Simulation summary

compound & space group & functional & unit cell volume (hexagonal axes) [Å³] & number of atoms in the cell \\
\hline
B$_{5}$PAs$_{3}$Sb & R3m & vdW-DF3-opt2 & 428.3 & 30 \\